Ac$_2$O$_2$Te (space group No. 139) | DD-r²SCANH with spin-orbit coupling | bandgap difference (lowest direct − fundamental, DD-r2SCANH) 0.07 eV
CsCu$_3$O$_4$ (space group No. 123) | HSE06 | calculated direct band gap 2.91 eV
Ni6AuCu2Sn3 (space group P-3m1), +1% biaxial strain in the (0001) plane | PBEsol | calculated band gap 0.00 eV
InO$_4$ScZn (space group No. 160), at 12 GPa | rev-vdW-DF2 | effective mass of electrons 0.28 m₀
Li$_2$MgO$_4$Ti (space group No. 119) | r2SCAN | D$_{calc}$ 3.51 g/cm³ | energy relative to competing phases 28 meV atom⁻¹ | energy of cohesion 5.48 eV/atom
C$_2$Ge$_2$HfSi$_3$ (space group No. 156) | PBE | cell volume per atom 15.2 Å³ per atom
CuLi$_2$N (space group No. 164) | r2SCAN | D$_{calc}$ 3.56 g/cm³ | energy of cohesion 3.30 eV/atom | D(E$_F$) 0.051 per eV per atom
CrO$_6$Pt$_2$ (space group No. 31) | r²SCAN+U | modulus of elasticity in shear 80 GPa | modulus of elasticity in tension 208 GPa